DFT results

r2SCAN with HSE06 band edges run on Rh2O3(II)-type Al2O3, C at the O position, defect on 8d at 0.15, 0.39, 0.4, under the growth conditions where it forms most easily finished: E_form (EF at midgap) = 4.87 eV
r2SCAN with HSE06 band edges run on SrZnO2 (Pnma, no. 62), O vacancy defect, 4c position, (x, y, z) = (0.05, 0.25, 0.74), growth chemical potentials minimizing the defect's E_form (remark: further charges may be stable) finished: E_form (EF at midgap) = 0.95 eV